First-principles data

* VGe in Cmcm, orthorhombic, spin polarisation off: r2SCAN calculated density 6.39 g/cc, cohesive energy per atom 4.29 eV atom⁻¹, electronic density of states at the Fermi level N(E_F) 0.583 per eV per atom